Computed values

At the DFT (r2SCAN) level, MoNiGa [Imma] shows a reflectance (λ = 450 nm) of 56 %, a reflectance (λ = 550 nm) of 58 %, a reflectance (λ = 633 nm) of 60 % and a reflectance (λ = 650 nm) of 60 %.

At the DFT (r2SCAN) level, AcRh2Si [Cmcm, orthorhombic] shows a reflectance (λ = 450 nm) of 49 %, a reflectance (λ = 550 nm) of 49 %, a reflectance (λ = 633 nm) of 52 % and a reflectance (λ = 650 nm) of 53 %.

According to DFT (r2SCAN), La3Rh4Sn2 [C2/m, monoclinic] has a reflectance (λ = 450 nm) of 51 %, a reflectance (λ = 550 nm) of 50 %, a reflectance (λ = 633 nm) of 49 % and a reflectance (λ = 650 nm) of 49 %.

According to DFT (r2SCAN), YScPtGa [Amm2, orthorhombic] has a reflectance (λ = 450 nm) of 42 %, a reflectance (λ = 550 nm) of 55 %, a reflectance (λ = 633 nm) of 58 % and a reflectance (λ = 650 nm) of 58 %.

At the r²SCAN+rVV10 level, La3YSe4 [Cmmm, orthorhombic] shows a reflectance (λ = 450 nm) of 16 %, a reflectance (λ = 550 nm) of 31 %, a reflectance (λ = 633 nm) of 46 % and a reflectance (λ = 650 nm) of 52 %.

According to DFT (r2SCAN), BaMg3In9 [C2/m] has a reflectance (λ = 450 nm) of 81 %, a reflectance (λ = 550 nm) of 79 %, a reflectance (λ = 633 nm) of 77 % and a reflectance (λ = 650 nm) of 77 %.

According to DFT (r2SCAN), Sc2IrCu [P4/mmm, tetragonal] has a reflectance (λ = 450 nm) of 36 %, a reflectance (λ = 550 nm) of 43 %, a reflectance (λ = 633 nm) of 47 % and a reflectance (λ = 650 nm) of 48 %.

According to DFT (r2SCAN), Ta3Mo2Au [P4/mmm] has a reflectance (λ = 450 nm) of 54 %, a reflectance (λ = 550 nm) of 58 %, a reflectance (λ = 633 nm) of 59 % and a reflectance (λ = 650 nm) of 59 %.